Simulation summary

When TiK2Cl2I4 in C2/m is calculated with evGW@r²SCAN, the calculated minimum direct energy gap is 3.800 eV. We ran HSE06+D3(BJ) on PbCdSeTe in P3m1 (under 3 GPa) and found that its calculated minimum direct energy gap is 0.551 eV. We ran evGW0@r²SCAN on Cu2LiKBr4 in I222 and found that its calculated minimum direct energy gap is 4.743 eV. We ran HSE06 on In2Ga5P5Sb2 in R3m (at 1.5 GPa) and found that its calculated minimum direct energy gap is 0.449 eV. When TaLaSr2O6 in C2/m (constrained to the Ba2LaTaO6 lattice) is calculated with r²SCAN, the calculated minimum direct energy gap is 4.252 eV. When PtHf2Se6 in R-3 is calculated with rev-vdW-DF2, the calculated minimum direct energy gap is 0.938 eV. We ran HISS on Al2Na2As3 in P21/c ((010) biaxial strain, ε = -2.4%) and found that its calculated minimum direct energy gap is 2.211 eV. When InSbO4 in I41/amd (on the lattice of InPO4) is calculated with MS2, the calculated minimum direct energy gap is 2.214 eV.